Computed values

According to r2SCAN, Au2MgBa8 in C2/m, #12 has a cell volume per atom of 46.9 A^3/atom. At the r2SCAN level, RhGdSr3O6 in R-3c, #167 (at 300 K) shows a cubic anharmonic force as a percentage of the harmonic force at classical thermal displacements of 15, a four-phonon percentage of the total scattering rate of heat-carrying phonons of 5 and a percentage of lattice thermal conductivity from wave-like tunnelling of 8. According to r2SCAN+rVV10, thio-LISICON Li4GeS4 has a formation energy per atom of -1.21 eV/atom. At the r2SCAN+rVV10 with HSE06 band edges level, Va_Sr in Zn2SrSb2 in P-3m1, #164 (in the growth that favours it most) shows a defect formation energy at mid-gap of 0.47 eV. At the r2SCAN+SOC level, free carriers (electrons) in BaSi6N8 in Imm2, #44 shows a (S²σ/τ)_max at T = 300 K of 7.8 ×10¹⁰ W/(m K² s), a (S²σ/τ)_max at T = 600 K of 17 ×10¹⁰ W/(m K² s) and a (S²σ/τ)_max at T = 900 K of 23 ×10¹⁰ W/(m K² s). According to r2SCAN, InPdCa2 in P4/mmm, #123 has a DOS within ~0.2 eV of EF of 0.447 states/eV per atom and an average vF of 7.098 10⁵ m/s. At the r2SCAN+rVV10 level, Bi3Sc6Sb2Te in C2/m, #12 shows a free-carrier plasma frequency of 3.03 eV, a vF,rms of 5.97 ×10⁵ m/s, a ρλ of 32.8 ×10⁻¹⁶ Ω m², a minimum unscreened plasma frequency of 2.88 eV, a largest principal plasma frequency of 3.12 eV and a resistivity × MFP along the best axis of 30.6 ×10⁻¹⁶ Ω m². At the r2SCAN level, S in place of As at the interface of TiN(001) on In0.5Ga0.5As(001) (1.44×10¹⁴ per cm²) (remark: the reference site may not be converged; an idealized interface; this method failed its lab check on Si and Ge) shows an energy of segregation to the interface from within In0.5Ga0.5As of -1.23 eV. At the r2SCAN level, Cu5Pd6Hf in Cmmm, #65 shows a CIELAB lightness L* of 80, an a* value of 1, a CIE 1976 b* coordinate of -2 and a C* value in CIELAB color space of 3. At the r2SCAN level, PtSi64 in P-43m shows an average atomic basin volume of platinum from Bader analysis of 20.6 Å3 and an average atomic basin volume of silicon from Bader analysis of 20.0 Å3. At the HSE06+SOC level, p-type transport in Ca2SeS in R-3m, #166 shows a thermopower at 300 K for a doping level of 1e+18 cm⁻³ of 438 μV K⁻¹, a thermopower at 300 K for a doping level of 1e+19 cm⁻³ of 250 μV K⁻¹, a thermopower at 300 K for a doping level of 1e+20 cm⁻³ of 115 μV K⁻¹ and a thermopower at 300 K for a doping level of 1e+21 cm⁻³ of 38 μV K⁻¹. According to r2SCAN, the (100) surface of YCoSi2 in P21/m has a γ_surf of 1.57 J m⁻².